DFT results

crystal	space group	method	average Drude plasma frequency [eV]
La2SbBr2	P-3m1	r²SCAN+rVV10, from the Fermi surface	2.78
ZrTeI	Pmmn	r²SCAN+rVV10, from the Fermi surface	3.35